* FePd2Cu intermetallic (Fmmm, #69): r²SCAN unit-cell volume 215.9 Å³, number of atoms in the cell 16
* Hf2Cu2GeSiAs2 (P-4m2, #115): HSE volume of the unit cell 129.5 Å³, number of formula units Z 1
* ScTaO4 (scandium orthotantalate) (I-4m2, #119): AM05 unit cell volume (12 atoms) 157.3 Å³, volume per atom 13.11 Å³
* calcium hafnium titanium oxide Ca8HfTi15O40 (Cm, #8): r2SCANh unit cell volume 1642 Å³, number of atoms in the cell 128, volume per atom 12.83 Å³
* sodium indium sulfide NaInS2 (R-3m, #166): LDA unit cell volume (hexagonal axes, Z = 3) 238.8 Å³, volume per atom 19.90 Å³
* strontium vanadium oxide SrV6O11 (Cmcm, #63): r2SCAN+U unit cell volume 763.9 Å³, number of atoms in the cell 72
* lanthanum niobium sulfide LaNbS4 (I4_1/a, #88): GGA-PBEsol unit cell volume (24 atoms) 576.5 Å³
* AlB4N5 (R3m, #160): GFN1-xTB (tight binding) unit-cell volume (hexagonal axes) 208.0 Å³, number of formula units Z 3
* CuZrSbO5 (P1, #1): r2SCAN+rVV10 unit cell volume 389.8 Å³, number of formula units Z 4, volume per atom 12.18 Å³
* scandium iron arsenide Sc6FeAs2 (P-62m, #189): r²SCAN unit cell volume (9 atoms) 179.7 Å³, volume per atom 19.97 Å³
* rubidium gold gallium chloride Rb2AuGaCl6 (Fm-3m, #225): GGA-PBEsol unit-cell volume 1021 Å³, number of atoms in the cell 40
* Li3Ca2(CN2)2(N3)3 (C2/m, #12): r2SCAN+rVV10 unit cell volume (Z = 2) 494.4 Å³
* Al4Se3S (P3m1, #156): PBE+D3(BJ) volume of the unit cell 190.1 Å³, number of atoms in the cell 8
* Bi4TeSe5 (Cm, #8): SevenNet-0+D3(BJ) (machine-learned potential) conventional cell volume (20 atoms) 586.9 Å³, volume per atom 29.35 Å³
* clinopyroxene CaNiGe2O6: r²SCAN volume of the conventional unit cell (40 atoms) 469.2 Å³
* indium lead iodide InPbI3 (Cmcm, #63): PET-MAD-S 1.6 (machine-learned potential) cell volume V 832.3 Å³, number of atoms in the cell 20
* NaAlAsH (P6_3mc, #186): GGA-PBEsol volume of the conventional unit cell 147.9 Å³, number of formula units Z 2
* silver tin silicide Ag2SnSi (Pmn2_1, #31): PET-MAD-S 1.6 (machine-learned potential) conventional cell volume 159.3 Å³, number of atoms in the cell 8, volume per atom 19.91 Å³
* Y4Cu3Zn (P4/mmm): r2SCAN+rVV10 volume of the conventional unit cell (8 atoms) 167.5 Å³
* CoRuAg14 intermetallic (Cmmm, #65): PET-OMat-S (machine-learned potential) unit cell volume (32 atoms) 550.0 Å³, volume per atom 17.19 Å³
* iridium aluminum boride Ir6Al2B (Fm-3m, #225): r2SCAN+rVV10 cell volume V 483.7 Å³, number of formula units Z 4
* LiCr(CO3)2 (R-3, #148): r²SCAN cell volume (hexagonal axes, Z = 3) 270.6 Å³
* Rb2CuVS4 (Fddd): r²SCAN cell volume V 1721 Å³, number of atoms in the cell 64
* GeZnO2 (P4mm, #99): rev-vdW-DF2 unit-cell volume 60.17 Å³, number of formula units Z 1
* zinc-blende SiGe: GGA-PBE unit-cell volume 176.8 Å³, number of atoms in the cell 8
* BaAu2InSn intermetallic (I-4m2, #119): optB86b-vdW unit cell volume 261.9 Å³, number of atoms in the cell 10
* TiN (titanium(III) nitride): PET-OMat-S (machine-learned potential) unit cell volume (Z = 4) 76.99 Å³
* In2AlN2Sb (P3m1, #156): r²SCAN volume of the conventional unit cell (Z = 2) 229.4 Å³
* potassium aluminum chromium fluoride K2AlCrF6 (Fm-3m, #225): r2SCAN+U conventional cell volume (40 atoms) 565.6 Å³, volume per atom 14.14 Å³
* NiSn6Bi intermetallic (C2/m, #12): r²SCAN unit cell volume (32 atoms) 925.9 Å³
* sulvanite Cu3VS4 (P-43m): BLYP unit cell volume 173.4 Å³, number of formula units Z 1
* Zr4GaGeC2 (P-6m2): HSE03 cell volume V 133.4 Å³, number of atoms in the cell 8, volume per atom 16.67 Å³